Simulation summary

sodium cobalt oxide NaCo3O6 (C2/m, #12)
functional: PBEsol
conventional cell volume (20 atoms): 225.0 Å³

NaCl-type MgSe
functional: PET-OMat-S (machine-learned potential)
conventional cell volume (Z = 4): 167.0 Å³
volume per atom: 20.88 Å³

AlMnNi2C (P4/mmm)
functional: HSE06
conventional cell volume (Z = 1): 56.06 Å³

ZrP2 (Pa-3)
functional: PBE
conventional cell volume (12 atoms): 254.6 Å³
volume per atom: 21.22 Å³

GaAl2P2As (P3m1, #156)
functional: PET-OMAD-S (machine-learned potential)
conventional cell volume: 126.9 Å³
number of atoms in the cell: 6

Al4B3P3As4 (R3m, #160)
functional: MACE-MPA-0 (machine-learned potential)
conventional cell volume (hexagonal axes): 773.8 Å³
number of formula units Z: 3

La3BiSc2Al2O12 (P-4, #81)
functional: SevenNet-0 (machine-learned potential)
conventional cell volume (20 atoms): 243.8 Å³

Sn3SiO8 (Cmmm, #65)
functional: rigid-ion Morse (force field)
conventional cell volume: 263.7 Å³
number of formula units Z: 2